Simulation summary

| Compound | Space group | Functional | Result |
|---|---|---|---|
| CoCu | P63/mmc | r2SCAN meta-GGA | conventional cell volume (4 atoms) 45.06 Å³; volume per atom 11.27 Å³ |
| ZnHg2Te3 | I212121 | GGA-PBEsol | unit cell volume (24 atoms) 687.6 Å³; volume per atom 28.65 Å³ |
| LaDyMg2 | P4/mmm | r2SCAN meta-GGA | cell volume 116.7 Å³; number of atoms in the cell 4 |
| Hf4SnGeSi2O16 | P-4m2 | GGA-PBE | unit cell volume 283.3 Å³; number of formula units Z 1 |
| LiTaOsPb | F-43m | r2SCAN meta-GGA | unit cell volume (Z = 4) 263.2 Å³; volume per atom 16.45 Å³ |
| Ta | Fd-3m | BEEF-vdW | volume of the unit cell 454.1 Å³; number of atoms in the cell 24 |
| BaMgTl2Cl6 | R-3 | GAM | unit cell volume (hexagonal axes, 30 atoms) 965.2 Å³; volume per atom 32.17 Å³ |
| Pb2Cd2SnS5 | I4mm | r2SCAN meta-GGA | unit-cell volume (20 atoms) 483.8 Å³; volume per atom 24.19 Å³ |
| NaLaTi2O6 | P4/mmm | vdW-DF-C09 | unit cell volume (Z = 1) 116.5 Å³ |
| KTlGeCl6 | F-43m | PET-OMat-S (machine-learned potential) | unit cell volume (Z = 4) 1014 Å³ |
| RuTi3CN | Amm2 | GGA-PBEsol | unit cell volume (12 atoms) 144.0 Å³ |
| TaPtGe | P21/m | HSE06 hybrid DFT | volume of the conventional unit cell (6 atoms) 96.44 Å³ |
| RuPdGaAl | F-43m | r2SCAN meta-GGA | conventional cell volume 218.9 Å³; number of atoms in the cell 16 |
| Ba6GeN2Te | P-6m2 | PET-MAD-S 1.6 (machine-learned potential) | volume of the unit cell 324.8 Å³; number of formula units Z 1; volume per atom 32.48 Å³ |
| L12-ordered Mn3Ir | - | GGA-PBE | cell volume V 50.08 Å³; number of atoms in the cell 4 |
| CaLaIr2 | Fm-3m | mBEEF | conventional cell volume 335.5 Å³; number of atoms in the cell 16 |
| Sn3VO5 | C2/m | r2SCAN+U+rVV10 | cell volume V (Z = 4) 538.6 Å³ |
| MgS | F-43m | DFT-LDA | unit cell volume (8 atoms) 174.7 Å³ |
| Co2Pd3Zn8 | I-43m | GGA-PBE | cell volume 729.6 Å³; number of atoms in the cell 52 |
| Sn5Si7 | Cm | PET-OMAD-S (machine-learned potential) | conventional cell volume 653.3 Å³; number of formula units Z 2 |
| A-type La2O3 | - | PBE+D3 | cell volume V (5 atoms) 81.98 Å³ |
| Y2NiAg | Amm2 | HSE06 hybrid DFT | cell volume V 180.6 Å³; number of formula units Z 2 |
| CuYO2 | C2/m | optPBE-vdW | cell volume 125.9 Å³; number of atoms in the cell 8 |
| HfZr2Ir3Sb3 | P3m1 | r2SCAN meta-GGA | volume of the conventional unit cell 189.3 Å³; number of atoms in the cell 9 |